Boltzmann equation in r2SCAN+rVV10 run on MgCd₂Se₃ in Imm2 finished: relative coherence contribution to the lattice thermal conductivity at 300 K (dispersion-corrected r2SCAN) = 1.63 %, r2SCAN Boltzmann-transport lattice thermal conductivity anisotropy (highest/lowest direction) at 300 K = 1.33, κ_lat along the lowest-conductivity axis (T = 300 K, BTE, r²SCAN) = 4.22 W m⁻¹ K⁻¹, mean fractional phonon linewidth ⟨Γ/ω⟩ at T = 300 K from vdW-corrected r²SCAN = 1.8 %, average κ_L at 300 K (BTE, r2SCAN) = 4.93 W m⁻¹ K⁻¹